{"formula": "MgZnZrTiN4", "sg": "P2/m", "xc": "PET-MAD-S 1.6 (machine-learned potential)", "unit cell volume [Å³]": 84.85, "number of formula units Z": 1, "volume per atom [Å³]": 10.61}